We ran HSE06 on La2In3Bi3 (space group Pmmm) and found that its calculated band gap is 0.00 eV.
We ran B1WC on rhombohedral Ca2CdSO6 (space group #148) and found that its volume is 10.9 Å³/atom.
We ran r²SCAN+U on monoclinic Ti3O(PO4)3 (space group #11) and found that its formation energy is -2.86 eV/atom.
When tetragonal CrRu3Zn2 (space group #123) is calculated with SCAN+rVV10, the magnetic moment is 0.36 μB/atom.
We ran r2SCAN on double perovskite LiLa2NbO6 and found that its electron Frohlich coupling is 4.31, its electron polaron binding is 316 meV, its electron polaron mass is 8.1 m_e and its mean longitudinal polar phonon is 69 meV.
When orthorhombic RuPt4NiGe4 (space group #38) is calculated with vdW-DF2, the density of states within about 0.4 eV of the Fermi level is 0.484 states/eV per atom.
When a Zr-on-Sc substitution in rhombohedral BiScTe3 (space group #160) is calculated with r²SCAN+rVV10 with HSE06 band edges, the zero phonon line (hole capture at charge 0) is 0.86 eV, the relaxation energy (hole capture at charge 0) is 0.11 eV, the emission peak if radiative (hole capture at charge 0) is 0.75 eV and the emission width at 300 K (hole capture at charge 0) is 0.17 eV.
We ran HSE06 on tetragonal Zr4Ag3In (space group #123) and found that its lowest optical phonon at the zone centre (negative if imaginary) is 64.13 cm⁻¹.
We ran r²SCAN+U+rVV10 on monoclinic TlCoVCl6 (space group #5) and found that its field gradient Vzz (V) is -6.44 ×10²¹ V/m², its field gradient's asymmetry (V) is 0.96, its quadrupole coupling size (V) is 8.10 MHz and its highest NQR line (V) is 1.56 MHz.
When cubic Ti6InSb (space group #200) is calculated with PBEsol, the bulk modulus is 124 GPa.
When tetragonal AgIn2AsS2 (space group #119) is calculated with HSE06, the lowest optical phonon at the zone centre (negative if imaginary) is 42.14 cm⁻¹.
When C on O's site in amorphous TeO2 (mean over sites) is calculated with r2SCAN (remark: the same calculation in HSE06 failed its lab check; a learned potential made the glass), the transition level above valence band (+2/+1) is 1.99 eV, the transition level above valence band (+1/0) is 1.12 eV, the transition level above valence band (0/-1) is 2.22 eV, the transition level above valence band (-1/-2) is 1.63 eV, the transition level above valence band (+2/0) is 1.53 eV and the transition level above valence band (0/-2) is 1.95 eV.